compound, space group, method, result
cubic SrF2, Fm-3m, RPBE, volume of the conventional unit cell 213.8 Å³; number of formula units Z 4
LaPb2TaO6, I4/m, MACE-MPA-0 (machine-learned potential), volume of the conventional unit cell (20 atoms) 314.1 Å³; volume per atom 15.70 Å³
HfNI, R-3m, PBE+D3(BJ), volume of the conventional unit cell (hexagonal axes) 364.8 Å³; number of atoms in the cell 18
Sr2MgS3, P-3m1, DFT (LDA), volume of the conventional unit cell (6 atoms) 135.9 Å³
Cr2N, P4_2/mnm, AM05, volume of the conventional unit cell 57.17 Å³; number of atoms in the cell 6
Nb4NiC2, Cmcm, DFT-r2SCAN, volume of the conventional unit cell (28 atoms) 376.3 Å³
Co2Pt3Si10, I4/mmm, DFT-PBEsol, volume of the conventional unit cell (Z = 2) 432.6 Å³
NiF3, Pm-3m, PBEsol+U, volume of the conventional unit cell 50.01 Å³; number of atoms in the cell 4; volume per atom 12.50 Å³